DFT results

| Crystal | Space group | Functional | Volume of the conventional unit cell [Å³] | Number of formula units Z | Volume per atom [Å³] |
|---|---|---|---|---|---|
| EuRbPS$_{4}$ | P2$_{1}$/m | r²SCAN+rVV10 | 361.8 | 2 | 25.84 |